| crystal | symmetry | functional | result |
|---|---|---|---|
| CdCN2 | R-3m | rev-vdW-DF2 | cell volume V (hexagonal axes) 160.7 Å³; number of formula units Z 3 |
| NiCuTe | F-43m, no. 216 | HSE06 | unit cell volume (Z = 4) 197.5 Å³ |
| AgAl₈ | I4/mmm, no. 139 | LDA | unit cell volume 283.1 Å³; number of atoms in the cell 18; volume per atom 15.73 Å³ |
| SnZrN₂ | Ima2, no. 46 | PET-OMAD-S (machine-learned potential) | unit cell volume (Z = 4) 271.3 Å³; volume per atom 16.96 Å³ |
| Cs₃In₂I₇ | C2/m, no. 12 | r2SCAN+rVV10 | unit cell volume 1210 Å³; number of atoms in the cell 24 |
| CaLuS₂ | R-3m, no. 166 | OFR2 | unit-cell volume (hexagonal axes) 244.2 Å³; number of formula units Z 3 |
| Ag3NbSe4 | P-43m | r2SCAN+rVV10 | cell volume V (8 atoms) 230.0 Å³ |
| GaAl₃N₄ | P3m1, no. 156 | PBE | unit cell volume 87.31 Å³; number of formula units Z 1; volume per atom 10.91 Å³ |
| Be₃HgS₄ | P-43m, no. 215 | MS-PBEl | unit cell volume 137.6 Å³; number of formula units Z 1 |
| KNaAl₂Si₂ | P4mm, no. 99 | mBEEF | conventional cell volume 139.9 Å³; number of atoms in the cell 6 |
| Ac₃Si | P6₃/mmc, no. 194 | r2SCAN | unit-cell volume 275.7 Å³; number of atoms in the cell 8 |
| Y₂TiN₃ | P6₃/mmc, no. 194 | r2SCAN | unit cell volume (12 atoms) 153.2 Å³ |
| Zr₄Al₂CN | P-31m, no. 162 | PET-OMat-S (machine-learned potential) | volume of the unit cell 407.9 Å³; number of atoms in the cell 24 |
| Cd₂BiCl | R3m, no. 160 | PET-OMAD-S (machine-learned potential) | unit cell volume (hexagonal axes) 407.8 Å³; number of formula units Z 3 |
| MgHg₂Zn₃Se₆ | P3m1, no. 156 | r2SCAN+D3(BJ)-ATM | unit-cell volume 302.1 Å³; number of atoms in the cell 12 |
| VBO₄ | I-4, no. 82 | r2SCAN+U | unit-cell volume (12 atoms) 166.9 Å³ |